| formula | space group | case | experiment | functional | result |
|---|---|---|---|---|---|
| Ni6SiS2 | I4mm | - | - | r2SCAN meta-GGA | E_hull 39 meV/atom; atomisation energy per atom 4.67 eV atom⁻¹; D(EF) 0.48 per eV per atom; unenhanced Sommerfeld coefficient γ 10.08 mJ/(mol K²); ρ 6.87 g/cc |
| Ba2PdCuAl4 | Amm2 | - | - | r2SCAN meta-GGA | E_hull 0.0 meV/atom; atomisation energy per atom 3.79 eV atom⁻¹; D(EF) 0.48 per eV per atom; unenhanced Sommerfeld coefficient γ 9.12 mJ/(mol K²); ρ 4.73 g/cc |
| ordered NbW0.5Mo0.5 | F-43m | - | - | r2SCAN meta-GGA | lowest optical phonon frequency at Γ (imaginary shown as negative) 178.8 cm^-1; average linear CTE at 300 K 5.642 ppm/K; heat-capacity-weighted average of the mode Grüneisen parameters at 300 K 1.689; constant-pressure heat capacity (Cp) at 300 K 47.96 J/(mol K); third-law entropy at 298.15 K 61.30 J/(mol K) |
| HfCo4P2 | P42/mnm | - | - | r2SCAN meta-GGA | E_hull 66 meV/atom; atomisation energy per atom 5.23 eV atom⁻¹; D(EF) 0.53 per eV per atom; unenhanced Sommerfeld coefficient γ 8.68 mJ/(mol K²); ρ 9.55 g/cc; E_form (SOC) -0.650 eV atom⁻¹ |
| Ru2ZrSi | Cmcm | - | - | r2SCAN meta-GGA | E_hull 63 meV/atom; atomisation energy per atom 6.47 eV atom⁻¹; D(EF) 0.55 per eV per atom; unenhanced Sommerfeld coefficient γ 5.20 mJ/(mol K²); ρ 8.83 g/cc |
| Ce2MgCu2 | P4/mbm | - | - | r2SCAN meta-GGA | E_hull 0.0 meV/atom; atomisation energy per atom 3.61 eV atom⁻¹; D(EF) 0.97 per eV per atom; unenhanced Sommerfeld coefficient γ 11.45 mJ/(mol K²); ρ 6.13 g/cc |
| BiMnCr2O8 | Cmmm | - | - | r2SCAN+U | E_hull 100 meV/atom; D(EF) 0.18 per eV per atom; unenhanced Sommerfeld coefficient γ 5.0 mJ/(mol K²); ρ 6.52 g/cc; E_form (SOC) -1.688 eV atom⁻¹ |
| MnTiGeO6 | P42nm | - | - | r2SCAN+U | isochoric molar heat capacity at 50 K 9.0 J/(mol K); isochoric molar heat capacity at 100 K 44.1 J/(mol K); isochoric molar heat capacity at 200 K 115.2 J/(mol K); isochoric molar heat capacity at 298 K 157.5 J/(mol K); isochoric molar heat capacity at 600 K 203.4 J/(mol K); isochoric molar heat capacity at 1000 K 216.0 J/(mol K) |
| Fe11O12 | P-1 | - | - | r2SCAN+U | isochoric molar heat capacity at 50 K 55 J/(mol K); isochoric molar heat capacity at 100 K 196 J/(mol K); isochoric molar heat capacity at 200 K 391 J/(mol K); isochoric molar heat capacity at 298 K 474 J/(mol K); isochoric molar heat capacity at 600 K 545 J/(mol K); isochoric molar heat capacity at 1000 K 564 J/(mol K) |
| ZrNbNi2Ge4 | P4mm | - | - | r2SCAN meta-GGA | E_hull 39 meV/atom; atomisation energy per atom 5.10 eV atom⁻¹; D(EF) 0.34 per eV per atom; unenhanced Sommerfeld coefficient γ 6.32 mJ/(mol K²); ρ 7.93 g/cc |
| AcSbS | P4/nmm | - | - | r2SCAN+rVV10 | atomisation energy per atom 5.11 eV atom⁻¹; D(EF) 0.09 per eV per atom; unenhanced Sommerfeld coefficient γ 0.60 mJ/(mol K²); ρ 7.41 g/cc; E_form (SOC) -1.874 eV atom⁻¹ |
| BaZn2Sn2O7 | I4/mmm | - | - | r2SCAN meta-GGA | isochoric molar heat capacity at 50 K 46 J/(mol K); isochoric molar heat capacity at 100 K 119 J/(mol K); isochoric molar heat capacity at 200 K 204 J/(mol K); isochoric molar heat capacity at 298 K 244 J/(mol K); isochoric molar heat capacity at 600 K 282 J/(mol K); isochoric molar heat capacity at 1000 K 293 J/(mol K) |
| Sc2Co2GeSi | Pmc21 | element: Ge | - | a learned potential, harmonic, at constant volume, on a structure that the potential relaxed and DFT didn't | harmonic vibrational heat capacity at T = 298 K using a machine-learning force field (MLFF) 134.4 J/(mol K) |
| InF3 | R-3c | - | heat capacity 92 J/(mol K) (298 K), standard entropy 110 J/(mol K) (298 K) | GGA-PBEsol | heat-capacity-weighted average of the mode Grüneisen parameters at 300 K 0.511; constant-pressure heat capacity (Cp) at 300 K 87.28 J/(mol K); third-law entropy at 298.15 K 110.60 J/(mol K) |
| Zr5Ru4In | P4/mmm | - | - | r2SCAN meta-GGA | E_hull 37 meV/atom; atomisation energy per atom 6.23 eV atom⁻¹; D(EF) 0.31 per eV per atom; unenhanced Sommerfeld coefficient γ 7.3 mJ/(mol K²); ρ 8.84 g/cc |
| LaPd3Zn2 | P6/mmm | - | - | r2SCAN meta-GGA | E_hull 0.0 meV/atom; atomisation energy per atom 3.93 eV atom⁻¹; D(EF) 0.42 per eV per atom; unenhanced Sommerfeld coefficient γ 5.94 mJ/(mol K²); ρ 9.07 g/cc |
| ZnInGa | F-43m | - | - | r2SCAN meta-GGA | E_hull 45 meV/atom; atomisation energy per atom 2.20 eV atom⁻¹; D(EF) 0.34 per eV per atom; unenhanced Sommerfeld coefficient γ 2.37 mJ/(mol K²); ρ 6.68 g/cc |
| Co4RuNi | P-6m2 | - | - | PBEsol+DMFT | linear specific heat coefficient γ 92.28 mJ/(mol K²) |
| Hf5Ni | P4/mmm | on the lattice of Hf5Pd | - | PBEsol+DMFT | linear specific heat coefficient γ 16.020 mJ/(mol K²) |
| NbW3Pt2Al6 | R3m | - | - | PBEsol+DMFT | linear specific heat coefficient γ 13.72 mJ/(mol K²) |
| Y2ZnGa3 | Imm2 | - | - | r2SCAN meta-GGA | E_hull 28 meV/atom; atomisation energy per atom 3.74 eV atom⁻¹; D(EF) 0.49 per eV per atom; unenhanced Sommerfeld coefficient γ 6.84 mJ/(mol K²); ρ 6.20 g/cc |
| HfZr2MoN4 | P3m1 | - | - | PBEsol+DMFT | linear specific heat coefficient γ 10.192 mJ/(mol K²) |
| Y2PdSn6 | Cmmm | - | - | r2SCAN meta-GGA | E_hull 0.0 meV/atom; atomisation energy per atom 4.10 eV atom⁻¹; D(EF) 0.31 per eV per atom; unenhanced Sommerfeld coefficient γ 6.66 mJ/(mol K²); ρ 7.35 g/cc; E_form (SOC) -0.551 eV atom⁻¹ |
| CaRh6As4 | P-6m2 | - | - | r2SCAN meta-GGA | isochoric molar heat capacity at 50 K 70 J/(mol K); isochoric molar heat capacity at 100 K 173 J/(mol K); isochoric molar heat capacity at 200 K 241 J/(mol K); isochoric molar heat capacity at 298 K 258 J/(mol K); isochoric molar heat capacity at 600 K 271 J/(mol K); isochoric molar heat capacity at 1000 K 273 J/(mol K) |